Computed values

r²SCANh predicts that Mg₂Zn₄S₅Te in Cm, monoclinic has a calculated electronic band gap of 2.12 eV.
r²SCAN+SOC predicts that Ta₂Nb₂C₃ in R3m, rhombohedral ((4+4) SL) has a calculated electronic band gap of 0.00 eV.
r2SCAN meta-GGA gives Rh₂PdSn in P4/mmm, tetragonal a tin electric field gradient (Vzz) of -1.24 ×10²¹ V/m² and an asymmetry parameter of the electric field gradient at Sn of 0.00.
r²SCAN+rVV10 with HSE06 band edges predicts that substitutional thulium on the indium site (Tm_In) in CuPt-ordered In₂AsP (under growth conditions most conducive to the defect, on the 3a site at (0, 0, 0.5)) has a defect formation energy at the valence band maximum (q = 0) of 1.65 eV.